When tetragonal Ag$_{2}$BeSnS$_{4}$ (silver beryllium tin sulfide) (I$\bar{4}$, #82) (wavelength: 248) is calculated with HSE06 with independent particles, at long wavelengths, the long-wave refractive index by independent particles on HSE06's bands is 2.43 and the long-wave birefringence by independent particles on HSE06's bands is 0.032. When tetragonal Al$_{4}$GeSiTe$_{2}$ (I$\bar{4}$2m, #121) (wavelength: 193) is calculated with HSE06 with independent particles, at long wavelengths, the long-wave refractive index by independent particles on HSE06's bands is 3.03 and the long-wave birefringence by independent particles on HSE06's bands is 0.034.